DFT results

At the r²SCAN+U level, CsIn2NpCl6 (R3) shows an E_f of -1.8 eV atom⁻¹.
At the r²SCAN+rVV10 level, Ba3 O1 Sb4 (P21/c) shows an E_f of -1.4 eV atom⁻¹.
At the PBE0 level, Cd1 P4 (P21/c) shows an E_f of -0.1 eV atom⁻¹.
At the SCAN level, Bi1 Ni3 Sn2 (Cmcm) (remark: doubtful: it includes the strain energy of another functional's geometry) shows an E_f of -0.1 eV atom⁻¹.
According to r2SCAN, BaCaAgZn (Amm2) has an E_f of -0.2 eV atom⁻¹.
According to r2SCAN, YCl3 (C2/m) has an E_f of -2.6 eV atom⁻¹. As measured, it has a formation enthalpy of -982 kJ/mol (298 K).
At the r²SCAN+rVV10 level, Cl6 Fr2 La1 Na1 (Fm-3m) shows an E_f of -2.5 eV atom⁻¹.
According to r²SCAN+rVV10, C19H17NS (P-1) has an E_f of 0.0 eV atom⁻¹.
At the r²SCAN+U level, a configurationally random alloy of Ta2V0.25Fe0.75O6 (P42/mnm) shows an E_f of -2.9 eV atom⁻¹.
According to r²SCAN+rVV10, Bi3 Ca5 (P63/mcm) has an E_f of -1.0 eV atom⁻¹.
According to r2SCAN, W2FeNi6 (C2/m) has an E_f of 0.1 eV atom⁻¹.
At the r2SCAN level, Sc4 Se1 Te3 (Cmmm) shows an E_f of -1.4 eV atom⁻¹.
At the r2SCAN level, Au1 Ni2 Pt3 (P4/mmm) shows an E_f of -0.1 eV atom⁻¹.
At the r²SCAN+U level, orthorhombic LiVO(PO4) shows an E_f of -2.6 eV atom⁻¹.
According to r²SCAN+U, Ag2 Ca4 O7 (P21/c) has an E_f of -2.0 eV atom⁻¹.
According to r2SCAN, Ca1 N2 Zr1 (R-3m) has an E_f of -1.8 eV atom⁻¹.
According to r2SCAN, Ce1 Pd1 Se3 Y1 (Cmcm) has an E_f of -1.8 eV atom⁻¹.
According to N12, Se1 Te1 Ti1 (C2/m) (remark: doubtful: it includes the strain energy of another functional's geometry) has an E_f of -0.9 eV atom⁻¹.
According to r²SCAN+rVV10, C8H4F4N2O (P-1) has an E_f of -0.6 eV atom⁻¹.
At the r²SCAN+rVV10 level, Mg1 Ni2 O6 Sb1 (R3) shows an E_f of -1.7 eV atom⁻¹.
According to r2SCAN, Ta14 V1 W1 (Cmmm) has an E_f of 0.0 eV atom⁻¹.
According to MS0, C10H8N2O2 (P21/c) (remark: doubtful: it includes the strain energy of another functional's geometry) has an E_f of -0.2 eV atom⁻¹.
At the r²SCAN+U level, Mn3 O24 P6 Sn2 V1 (R3) shows an E_f of -2.3 eV atom⁻¹.
According to LDA, WMoSe2S2 (P1) (remark: doubtful: it includes the strain energy of another functional's geometry) has an E_f of -0.9 eV atom⁻¹.
At the vdW-DF-cx level, Mg1 Ni1 Pd1 Sc1 (F-43m) shows an E_f of -0.6 eV atom⁻¹.
At the r²SCAN+rVV10 level, La3PS2 (P-3m1) shows an E_f of -2.3 eV atom⁻¹.
At the r2SCAN level, As1 Hf2 Ni1 (P21/m) shows an E_f of -0.9 eV atom⁻¹.
According to HSE06, ScRuSi (P-62m) (remark: doubtful: it includes the strain energy of another functional's geometry) has an E_f of -1.1 eV atom⁻¹.
At the r2SCAN level, Mg1 Ni5 Ti4 (P4/mmm) shows an E_f of -0.3 eV atom⁻¹.
At the r²SCAN0 level, Hg3 Se4 Tl2 (C2/c) shows an E_f of -0.4 eV atom⁻¹.
According to BLYP, Lu1 O7 Ti2 Y1 (C2) (remark: doubtful: it includes the strain energy of another functional's geometry) has an E_f of -3.6 eV atom⁻¹.
According to r²SCAN+D4, Bi1 Sb1 (R3m) has an E_f of 0.0 eV atom⁻¹.